Calculated properties

orthorhombic SrV2O6 (Pnma) by r2SCAN+U with the gap of HSE06, with independent particles => film extinction coefficient at 365 nm 0.00, n_film(365 nm) 2.39
zinc-blende GaN (F-43m) by r2SCAN with the gap of HSE06, with independent particles => film extinction coefficient at 365 nm 0.12, n_film(365 nm) 2.49
Ni2TaAl (Fm-3m) by r2SCAN, with independent particles => film extinction coefficient at 365 nm 2.55, n_film(365 nm) 3.99
monoclinic W3RuP4 (Pm) by r2SCAN, with independent particles => film extinction coefficient at 365 nm 2.20, n_film(365 nm) 3.05
cubic Pt3Ga3Si4 (Im-3m) by r2SCAN, with independent particles => film extinction coefficient at 365 nm 3.32, n_film(365 nm) 3.61
NdScGe (I4/mmm) by r2SCAN, with independent particles => film extinction coefficient at 365 nm 1.95, n_film(365 nm) 2.41
monoclinic Bi5Ge2O12 (C2/m) by r2SCAN, with independent particles => film extinction coefficient at 365 nm 0.32, n_film(365 nm) 2.77
monoclinic CuRh2Te4 (C2/m) by r2SCAN, with independent particles => film extinction coefficient at 365 nm 2.07, n_film(365 nm) 1.88